Q: What does r2SCAN+rVV10 give for chalcopyrite TlCuSe₂?
A: The volume of the conventional unit cell is 404.0 Å³ and the number of atoms in the cell is 16.

Q: What does PET-OMAD-S+D3(BJ) (machine-learned potential) give for Mg₆Se₅O [P31m, trigonal]?
A: The volume of the conventional unit cell is 266.5 Å³ and the number of formula units Z is 1.